crystal  space group  functional  net magnetic moment [μB/formula unit]
Mn3CuNaSe4  Cm  DFT-r2SCAN  0.00